Computed values

rock-salt caesium fluoride in Fm-3m, free holes by HSE06 with spin–orbit coupling => S at carrier concentration 1e+18 cm⁻³ and T = 900 K 896 μV/K, S at carrier concentration 1e+19 cm⁻³ and T = 900 K 698 μV/K, S at carrier concentration 1e+20 cm⁻³ and T = 900 K 500 μV/K, S at carrier concentration 1e+21 cm⁻³ and T = 900 K 305 μV/K
Sr3TeSe2 in P-3m1, negative charge carriers (e⁻) by HSE06 with spin–orbit coupling => S at carrier concentration 1e+18 cm⁻³ and T = 900 K -627 μV/K, S at carrier concentration 1e+19 cm⁻³ and T = 900 K -429 μV/K, S at carrier concentration 1e+20 cm⁻³ and T = 900 K -237 μV/K, S at carrier concentration 1e+21 cm⁻³ and T = 900 K -81 μV/K
Y3Ga5TiO14 (yttrium gallium titanium oxide) in P321, negative charge carriers (e⁻) by r²SCAN with spin–orbit coupling => S at carrier concentration 1e+18 cm⁻³ and T = 900 K -746 μV/K, S at carrier concentration 1e+19 cm⁻³ and T = 900 K -548 μV/K, S at carrier concentration 1e+20 cm⁻³ and T = 900 K -349 μV/K, S at carrier concentration 1e+21 cm⁻³ and T = 900 K -146 μV/K
CsK2Sc(PO4)2 in P-3m1, negative charge carriers (e⁻) by r²SCAN with spin–orbit coupling => S at carrier concentration 1e+18 cm⁻³ and T = 900 K -756 μV/K, S at carrier concentration 1e+19 cm⁻³ and T = 900 K -558 μV/K, S at carrier concentration 1e+20 cm⁻³ and T = 900 K -363 μV/K, S at carrier concentration 1e+21 cm⁻³ and T = 900 K -191 μV/K
La3InO6 (lanthanum indium oxide) in Cmc21, negative charge carriers (e⁻) by HSE06 with spin–orbit coupling => S at carrier concentration 1e+18 cm⁻³ and T = 900 K -559 μV/K, S at carrier concentration 1e+19 cm⁻³ and T = 900 K -362 μV/K, S at carrier concentration 1e+20 cm⁻³ and T = 900 K -177 μV/K
VBO4 in I-4, electrons by HSE06 with spin–orbit coupling => S at carrier concentration 1e+18 cm⁻³ and T = 900 K -865 μV/K, S at carrier concentration 1e+19 cm⁻³ and T = 900 K -667 μV/K, S at carrier concentration 1e+20 cm⁻³ and T = 900 K -468 μV/K, S at carrier concentration 1e+21 cm⁻³ and T = 900 K -270 μV/K
Y2ZnPtO6 (yttrium zinc platinum oxide) in P21/c, free holes by r²SCAN with spin–orbit coupling => S at carrier concentration 1e+18 cm⁻³ and T = 900 K 762 μV/K, S at carrier concentration 1e+19 cm⁻³ and T = 900 K 563 μV/K, S at carrier concentration 1e+20 cm⁻³ and T = 900 K 365 μV/K, S at carrier concentration 1e+21 cm⁻³ and T = 900 K 169 μV/K
BaSn2F6 in C2/c, electrons by HSE06 with spin–orbit coupling => S at carrier concentration 1e+18 cm⁻³ and T = 900 K -748 μV/K, S at carrier concentration 1e+19 cm⁻³ and T = 900 K -549 μV/K, S at carrier concentration 1e+20 cm⁻³ and T = 900 K -351 μV/K, S at carrier concentration 1e+21 cm⁻³ and T = 900 K -154 μV/K
SnSO4 (tin(II) sulfate) in P-1, free holes by r²SCAN with spin–orbit coupling => S at carrier concentration 1e+18 cm⁻³ and T = 900 K 662 μV/K, S at carrier concentration 1e+19 cm⁻³ and T = 900 K 464 μV/K, S at carrier concentration 1e+20 cm⁻³ and T = 900 K 270 μV/K, S at carrier concentration 1e+21 cm⁻³ and T = 900 K 103 μV/K
double perovskite Ba2SmSbO6, free holes by r²SCAN with spin–orbit coupling => S at carrier concentration 1e+18 cm⁻³ and T = 900 K 859 μV/K, S at carrier concentration 1e+19 cm⁻³ and T = 900 K 661 μV/K, S at carrier concentration 1e+20 cm⁻³ and T = 900 K 463 μV/K, S at carrier concentration 1e+21 cm⁻³ and T = 900 K 264 μV/K
MgNb2O6 (magnesium metaniobate) in C2/m, negative charge carriers (e⁻) by r²SCAN with spin–orbit coupling => S at carrier concentration 1e+18 cm⁻³ and T = 900 K -853 μV/K, S at carrier concentration 1e+19 cm⁻³ and T = 900 K -654 μV/K, S at carrier concentration 1e+20 cm⁻³ and T = 900 K -456 μV/K, S at carrier concentration 1e+21 cm⁻³ and T = 900 K -258 μV/K
SrGaAlS4 (strontium gallium aluminum sulfide) in P4/nbm, negative charge carriers (e⁻) by r²SCAN with spin–orbit coupling => S at carrier concentration 1e+18 cm⁻³ and T = 900 K -535 μV/K, S at carrier concentration 1e+19 cm⁻³ and T = 900 K -339 μV/K, S at carrier concentration 1e+20 cm⁻³ and T = 900 K -163 μV/K
InSbTe3 in R3m, holes by r²SCAN with spin–orbit coupling (remark: The undoped crystal's own electrons and holes change the coefficient by 10 μV/K or more up to 10¹⁹ per cm³ at 300 K, up to 10²⁰ at 600 K and up to 10²⁰ at 900 K, and the second set's often at heavier doping and lower temperature too. Those values, of which some even have their sign reversed, hang on the overlap, and on giving electrons and holes the same relaxation time. r2SCAN can close a real gap. HSE06 gives these bands a gap of 0.12 eV) => S at carrier concentration 1e+18 cm⁻³ and T = 900 K -69 μV/K, S at carrier concentration 1e+19 cm⁻³ and T = 900 K -59 μV/K, S at carrier concentration 1e+20 cm⁻³ and T = 900 K 40 μV/K, S at carrier concentration 1e+21 cm⁻³ and T = 900 K 102 μV/K
Zr3O3N2 in Cmcm, free holes by HSE06 with spin–orbit coupling => S at carrier concentration 1e+18 cm⁻³ and T = 900 K 815 μV/K, S at carrier concentration 1e+19 cm⁻³ and T = 900 K 617 μV/K, S at carrier concentration 1e+20 cm⁻³ and T = 900 K 419 μV/K, S at carrier concentration 1e+21 cm⁻³ and T = 900 K 227 μV/K
KNaMoO2F4 in P4/nmm, free holes by HSE06 with spin–orbit coupling (remark: The holes are so heavy that they may hop rather than move in bands, which the calculation assumes) => S at carrier concentration 1e+18 cm⁻³ and T = 900 K 853 μV/K, S at carrier concentration 1e+19 cm⁻³ and T = 900 K 654 μV/K, S at carrier concentration 1e+20 cm⁻³ and T = 900 K 456 μV/K, S at carrier concentration 1e+21 cm⁻³ and T = 900 K 257 μV/K
laffittite (AgHgAsS3), negative charge carriers (e⁻) by HSE06 with spin–orbit coupling => S at carrier concentration 1e+18 cm⁻³ and T = 900 K -576 μV/K, S at carrier concentration 1e+19 cm⁻³ and T = 900 K -378 μV/K, S at carrier concentration 1e+20 cm⁻³ and T = 900 K -191 μV/K, S at carrier concentration 1e+21 cm⁻³ and T = 900 K -76 μV/K
Na4MgSi2Se6 in C2, free holes by r²SCAN with spin–orbit coupling => S at carrier concentration 1e+18 cm⁻³ and T = 900 K 769 μV/K, S at carrier concentration 1e+19 cm⁻³ and T = 900 K 570 μV/K, S at carrier concentration 1e+20 cm⁻³ and T = 900 K 372 μV/K, S at carrier concentration 1e+21 cm⁻³ and T = 900 K 175 μV/K
TeO3 in R-3c, holes by r²SCAN with spin–orbit coupling => S at carrier concentration 1e+18 cm⁻³ and T = 900 K 862 μV/K, S at carrier concentration 1e+19 cm⁻³ and T = 900 K 663 μV/K, S at carrier concentration 1e+20 cm⁻³ and T = 900 K 465 μV/K, S at carrier concentration 1e+21 cm⁻³ and T = 900 K 267 μV/K
LaInO3 (lanthanum indium oxide) in Imma, negative charge carriers (e⁻) by HSE06 with spin–orbit coupling => S at carrier concentration 1e+18 cm⁻³ and T = 900 K -528 μV/K, S at carrier concentration 1e+19 cm⁻³ and T = 900 K -332 μV/K, S at carrier concentration 1e+20 cm⁻³ and T = 900 K -150 μV/K
K2Al2O3F2 in C2/m, negative charge carriers (e⁻) by HSE06 with spin–orbit coupling => S at carrier concentration 1e+18 cm⁻³ and T = 900 K -546 μV/K, S at carrier concentration 1e+19 cm⁻³ and T = 900 K -350 μV/K, S at carrier concentration 1e+20 cm⁻³ and T = 900 K -166 μV/K
Ge2Sb2Se5 in P-3m1, negative charge carriers (e⁻) by HSE06 with spin–orbit coupling => S at carrier concentration 1e+18 cm⁻³ and T = 900 K -50 μV/K, S at carrier concentration 1e+19 cm⁻³ and T = 900 K -288 μV/K, S at carrier concentration 1e+20 cm⁻³ and T = 900 K -198 μV/K
Y-Au-Sn compound YAuSn in P63mc, free holes by r²SCAN with spin–orbit coupling (remark: The undoped crystal's own electrons and holes change the coefficient by 10 μV/K or more up to 10²⁰ per cm³ at 300 K, up to 10²⁰ at 600 K and up to 10²⁰ at 900 K, and the second set's often at heavier doping and lower temperature too. Those values, of which some even have their sign reversed, hang on the overlap, and on giving electrons and holes the same relaxation time. r2SCAN can close a real gap. HSE06 gives these bands no gap) => S at carrier concentration 1e+18 cm⁻³ and T = 900 K -18 μV/K, S at carrier concentration 1e+19 cm⁻³ and T = 900 K -18 μV/K, S at carrier concentration 1e+20 cm⁻³ and T = 900 K -10 μV/K, S at carrier concentration 1e+21 cm⁻³ and T = 900 K 27 μV/K
KNa2AuO2 (potassium sodium gold oxide) in Pnnm, negative charge carriers (e⁻) by r²SCAN with spin–orbit coupling => S at carrier concentration 1e+18 cm⁻³ and T = 900 K -767 μV/K, S at carrier concentration 1e+19 cm⁻³ and T = 900 K -569 μV/K, S at carrier concentration 1e+20 cm⁻³ and T = 900 K -371 μV/K, S at carrier concentration 1e+21 cm⁻³ and T = 900 K -179 μV/K
ZnSnAsP in Cc, free holes by HSE06 with spin–orbit coupling => S at carrier concentration 1e+18 cm⁻³ and T = 900 K 632 μV/K, S at carrier concentration 1e+19 cm⁻³ and T = 900 K 436 μV/K, S at carrier concentration 1e+20 cm⁻³ and T = 900 K 252 μV/K, S at carrier concentration 1e+21 cm⁻³ and T = 900 K 108 μV/K